Simulation summary

PBEsol predicts that Y6Co4NiPd [I4/mmm] has a volume of the conventional unit cell of 445.0 Å³ and a number of formula units Z of 2. r2SCAN+SOC predicts that Ti2Ir3RhSn2 [C222] has a volume of the conventional unit cell of 250.8 Å³ and a number of atoms in the cell of 16. PBE predicts that MgMn2Te3 [P-3m1] has a volume of the conventional unit cell (Z = 2) of 299.1 Å³. PBE predicts that TiGeO4 [Pmn2_1] has a volume of the conventional unit cell (Z = 2) of 123.5 Å³. r2SCAN+U+rVV10 predicts that ScTi8Cl18 [P1] has a volume of the conventional unit cell of 619.9 Å³ and a number of atoms in the cell of 27. LDA predicts that LaGa4 [I4/mmm] has a volume of the conventional unit cell of 195.2 Å³ and a number of formula units Z of 2. SevenNet-l3i5 (machine-learned potential) gives Al3As2Sb [C222] a volume of the conventional unit cell (Z = 4) of 626.7 Å³. PBEsol predicts that Ag5Sn [R32] has a volume of the conventional unit cell (hexagonal axes) of 316.4 Å³, a number of formula units Z of 3 and a volume per atom of 17.58 Å³. PBEsol gives SiC [P3m1] a volume of the conventional unit cell of 103.5 Å³ and a number of formula units Z of 5. r2SCAN+U gives LiNi2FeO6 [R-3] a volume of the conventional unit cell (hexagonal axes) of 312.6 Å³ and a number of atoms in the cell of 30. PET-OMat-S (machine-learned potential) predicts that CrGeN2 [P63/mmc] has a volume of the conventional unit cell of 82.69 Å³, a number of atoms in the cell of 8 and a volume per atom of 10.34 Å³. PBE gives ordered Hf0.5Zr0.5N [P4/mmm] a volume of the conventional unit cell (4 atoms) of 47.66 Å³ and a volume per atom of 11.92 Å³. SevenNet-l3i5 (machine-learned potential) gives SnZnSeTe [Pm] a volume of the conventional unit cell (4 atoms) of 121.6 Å³. PET-OMat-S+D3(BJ) (machine-learned potential) predicts that PS2 [C2/m] has a volume of the conventional unit cell (12 atoms) of 222.9 Å³. r2SCAN gives BeHgZn3Te5 [Imm2] a volume of the conventional unit cell of 572.5 Å³ and a number of atoms in the cell of 20. r2SCAN+rVV10 gives Ag(NO3)2 [P2_1/c] a volume of the conventional unit cell of 217.6 Å³ and a number of atoms in the cell of 18. SevenNet-0 (machine-learned potential) gives La4AgO7 [C2/m] a volume of the conventional unit cell of 386.6 Å³ and a number of atoms in the cell of 24. LAK gives hcp Cd a volume of the conventional unit cell of 50.36 Å³ and a number of atoms in the cell of 2. HSE06 gives Ti [Pm-3n] a volume of the conventional unit cell (8 atoms) of 143.7 Å³. MACE-MPA-0 (machine-learned potential) predicts that ScBiO3 [Cm] has a volume of the conventional unit cell of 285.8 Å³ and a number of atoms in the cell of 20. rigid-ion Morse (force field) predicts that BaSnO3 [Cmcm] has a volume of the conventional unit cell of 880.3 Å³ and a number of formula units Z of 12. r2SCAN gives Eu2Mn5Al12 [R-3m] a volume of the conventional unit cell (hexagonal axes) of 961.6 Å³ and a number of atoms in the cell of 57. rVV10 gives CoC4N2H4Br2 [Cmmm] a volume of the conventional unit cell of 314.6 Å³ and a number of formula units Z of 2. r2SCAN predicts that Ca3Nb2O8 [C2/m] has a volume of the conventional unit cell (Z = 2) of 378.9 Å³. BEEF-vdW gives orthorhombic WB a volume of the conventional unit cell (8 atoms) of 84.09 Å³. PET-MAD-S 1.6 (machine-learned potential) predicts that Cd2HgSeTe2 [P3m1] has a volume of the conventional unit cell (Z = 1) of 199.1 Å³. optB88-vdW gives hcp Au [P6_3/mmc] a volume of the conventional unit cell of 36.10 Å³, a number of atoms in the cell of 2 and a volume per atom of 18.05 Å³. PET-OMAD-S (machine-learned potential) gives Ga2PAs [Cm] a volume of the conventional unit cell of 512.5 Å³ and a number of formula units Z of 6. LDA gives Mg2YAg3 [P4/mmm] a volume of the conventional unit cell of 111.9 Å³ and a number of atoms in the cell of 6. optB88-vdW gives WMoSe4 [Pmmn] a volume of the conventional unit cell of 258.9 Å³ and a number of formula units Z of 2. r2SCAN gives Ba12SrAg5 [Immm] a volume of the conventional unit cell (36 atoms) of 1757 Å³ and a volume per atom of 48.81 Å³. PET-OMat-S (machine-learned potential) predicts that Ti4GeSi [P-6m2] has a volume of the conventional unit cell of 92.81 Å³ and a number of formula units Z of 1.